DFT results

[DFT-r2SCAN] tetragonal Zr2CrRh in P4/mmm: maximum ρλ over the transport axes = 77.1 ×10⁻¹⁶ Ω m²